DFT results

YbGa4 in I4/mmm; DFT-r2SCAN; formation enthalpy -0.42 eV atom⁻¹
BaPd3Al2 in P6/mmm; DFT-r2SCAN; electronic density of states at the Fermi level N(EF) 0.26 per eV per atom
Mn3PtN in P-4m2; DFT-r2SCAN; polycrystalline transverse sound velocity 2.816 km s⁻¹; ΘD (elastic) 401.7 K
MgFeRhO4 in P4_122, at 300 kelvin; r2SCAN+U; 50% thermal conductivity accumulation frequency at 100 nm grain size 91 cm⁻¹; 90% thermal conductivity accumulation frequency at 100 nm grain size 177 cm⁻¹
In3GaP3Sb in R3m, uniaxial ε_[1-100] = +3%, ε⊥ = 0; DFT-r2SCAN; calculated band gap 0.19 eV
BaVO3 in C2221; DFT-HSE06; calculated min. direct gap 2.31 eV
bcc Na(110)/hexagonal Nb3Se4(10-10); r2SCAN+rVV10; work of separation W_sep 1.17 J m⁻²; shortest nearest-neighbour distance across the interface 2.83 Å; V_CPD -2.01 eV
BaSr2SiO5 in Fmmm; DFT-PBEsol (remark: doubtful); directionally averaged hole effective mass (harmonic mean) 1.039 m_e
TlHg2PdF8 in P-1; DFT-r2SCAN; volume 16.1 Å³/atom
IrRhCdPb in F-43m; LDA+SOC; volume 16.6 Å³/atom
Hf5ZrN5 in C2/m; DFT-r2SCAN; absorption cross section per unit volume of a small sphere in water from 400 to 700 nm 22 μm²/μm³; absorption cross section per unit volume of a small sphere in water from 700 to 1350 nm 4.6 μm²/μm³
SrAl2O4 in P2_1/m; DFT-HSE06; formation enthalpy -3.10 eV atom⁻¹; vs experiment: SrAl2O4 (SOL-A): formation enthalpy = -559.4 kcal/mol (298 K)
MgNiSi2O6 in C2/c; Boltzmann equation in r2SCAN+U (remark: without scattering by spins); r2SCAN+U Boltzmann-transport phonon thermal conductivity anisotropy factor (highest/lowest direction) at T = 300 K 2.02; smallest principal value of the lattice thermal conductivity tensor at 300 K from the Boltzmann transport equation with r²SCAN+U 9.25 W/m-K; r2SCAN+U direction-averaged lattice thermal conductivity κL at 300 K 12.8 W/m-K
Hf2TaCN2 in I4mm; vdW-DF-cx; volume 11.4 Å³/atom
cubic RuSe2; vdW-DF3-opt2; formation enthalpy -0.45 eV atom⁻¹; vs experiment: formation enthalpy = -0.5892 eV/atom
Ti2N on a ZnO(10-10) substrate; r2SCAN with HSE06 band edges (remark: this method failed its lab check); Schottky barrier Φn -0.13 eV; Schottky barrier Φp 2.63 eV